First-principles data

formula  symmetry  functional  remark  result
NbTaN₃  R-3  r2SCAN meta-GGA  -  unit cell volume (hexagonal axes, Z = 6) 346.2 Å³
Ni₂PdGe₂  Pm  PET-OMat-S (machine-learned potential)  -  unit cell volume 137.6 Å³; number of atoms in the cell 10
cotunnite (PbCl2)  Pnma  PET-MAD-S 1.6 (machine-learned potential)  -  unit cell volume (Z = 4) 321.9 Å³
Ga₃Ba₃Ge₂SbO₁₄  P321  SG4  -  unit cell volume 333.0 Å³; number of formula units Z 1; volume per atom 14.48 Å³
Ca9Y2O12  C2/m  HSE06 hybrid DFT  -  unit cell volume (46 atoms) 655.0 Å³; volume per atom 14.24 Å³
In3P2Sb  P-4m2  r2SCAN+SOC  -  unit cell volume (Z = 2) 343.6 Å³; volume per atom 28.63 Å³
Sc₈Te₃Se₉  C2  HSE06 hybrid DFT  -  unit cell volume 1026 Å³; number of formula units Z 2
RuMn₄Hf₅  P4/mmm  HSE06 hybrid DFT  doubtful: it relaxed to a cell whose proportions differ from the given one's by over 8%  unit cell volume (Z = 1) 177.6 Å³